DFT results

formula; space group; theory; result
Cu2HfS2Se; C2/m; DFT-r2SCAN; "unit-cell volume (Z = 4) 476.4 Å³; volume per atom 19.85 Å³"
BiO2; I41/amd; DFT-r2SCAN; unit-cell volume (12 atoms) 210.9 Å³
β-OPb; -; HSE06+D3; "unit-cell volume 147.8 Å³; number of atoms in the cell 8"
Ca3PbTe2Br4; Pm; r2SCAN+rVV10; "unit-cell volume 330.6 Å³; number of formula units Z 1"
Au3RhZn6; P21/m; DFT-r2SCAN; "unit-cell volume 299.6 Å³; number of formula units Z 2"
ordered W0.5Mo0.5S2; P-6m2; HSE06+D3(BJ); unit-cell volume (6 atoms) 100.2 Å³
BiCuPtSe3; P212121; DFT-r2SCAN; "unit-cell volume 547.7 Å³; number of formula units Z 4"
AgLiS; Pmn21; DFT-r2SCAN; "unit-cell volume 106.6 Å³; number of atoms in the cell 6"
LiNaNbO6Ta; R3; DFT-PBE; "unit-cell volume (hexagonal axes) 350.5 Å³; number of formula units Z 3"
Cu3Au-type Pt3V; -; DFT-PBEsol; unit-cell volume (4 atoms) 57.94 Å³
FeNbO6Ra2; Fm-3m; DFT-r2SCAN; "unit-cell volume (Z = 4) 556.4 Å³; volume per atom 13.91 Å³"
Be4Ir4ReSi; R3m; DFT-r2SCAN; "unit-cell volume (hexagonal axes) 340.2 Å³; number of formula units Z 3; volume per atom 11.34 Å³"
ordered Cd0.25Mg0.75O; P-4m2; MACE-MPA-0 (machine-learned potential); unit-cell volume (8 atoms) 106.1 Å³
La3N3O4Si2; Immm; DFT-PBE; "unit-cell volume 289.3 Å³; number of atoms in the cell 24; volume per atom 12.05 Å³"
LaN4Ni2; I41/a; DFT-PBEsol; unit-cell volume (Z = 4) 313.6 Å³
AgGa5Rh4; P4/mmm; DFT-r2SCAN; "unit-cell volume 142.1 Å³; number of atoms in the cell 10; volume per atom 14.21 Å³"
Br2Fr5I3; C2/m; DFT-r2SCAN; "unit-cell volume 1162 Å³; number of formula units Z 2"
InPb2Rh2; P63/mmc; DFT-r2SCAN; "unit-cell volume 222.7 Å³; number of atoms in the cell 10"
Re8V; I4/mmm; DFT (LDA); "unit-cell volume (Z = 2) 257.9 Å³; volume per atom 14.33 Å³"
Pt2SeS; P42; PET-OMat-S (machine-learned potential); "unit-cell volume 303.2 Å³; number of atoms in the cell 16"
HfO6PbSr2; P4/mmm; DFT-PBE; "unit-cell volume 148.7 Å³; number of atoms in the cell 10; volume per atom 14.87 Å³"
S2SbY3; Immm; r2SCAN+D3(BJ); "unit-cell volume 284.3 Å³; number of formula units Z 2; volume per atom 23.69 Å³"
Cu2TeY2; P-6m2; DFT-PBEsol; unit-cell volume (Z = 1) 111.8 Å³
C10H6F4I2N2S; P-1; r2SCAN+rVV10; "unit-cell volume (Z = 2) 657.0 Å³; volume per atom 13.14 Å³"
AlF3; R3m; DFT-r2SCAN; "unit-cell volume (hexagonal axes, Z = 9) 474.8 Å³; volume per atom 13.19 Å³"
Li2S2SeSn; Cmc21; LAK; unit-cell volume (24 atoms) 572.8 Å³
Al2GaSb3; Immm; DFT (LDA); "unit-cell volume 266.7 Å³; number of atoms in the cell 12"
AgCa2Pd; Fm-3m; DFT-PBE; "unit-cell volume (16 atoms) 382.1 Å³; volume per atom 23.88 Å³"
CoFe2Pd; P4/mmm; DFT-PBEsol; unit-cell volume (4 atoms) 48.36 Å³
Cu2K6O5; C2/m; DFT-r2SCAN; "unit-cell volume 499.7 Å³; number of atoms in the cell 26"
Al4Ta; R-3m; AM05; "unit-cell volume (hexagonal axes) 247.9 Å³; number of formula units Z 3; volume per atom 16.53 Å³"
CuIn2Sn2; C2/c; DFT-PBEsol; "unit-cell volume (20 atoms) 457.5 Å³; volume per atom 22.88 Å³"